Simulation summary

| formula | symmetry | system | theory | mean IS (vs. metallic Ir) [mm/s] |
|---|---|---|---|---|
| Ir3PdSc4 | P4/mmm | Mössbauer signal from 193Ir nuclei | r2SCAN meta-GGA | 1.30 |
| As3Ir4La2Zn | P-4m2 | Mössbauer signal from 193Ir nuclei | r2SCAN meta-GGA | -0.42 |
| CoRh3Ir12 | P4/mmm | 193Ir Mössbauer spectrum | r2SCAN meta-GGA | 0.28 |
| Ca2In3Ir2Mg | Cm | Mössbauer signal from 193Ir nuclei | r2SCAN meta-GGA | 0.54 |
| Mg2NiIr3Si4 | P-4m2 | 193Ir Mössbauer spectrum | r2SCAN meta-GGA | 1.19 |
| W3Ir5 | Cmmm | 193Ir Mössbauer spectrum | r2SCAN meta-GGA | 0.53 |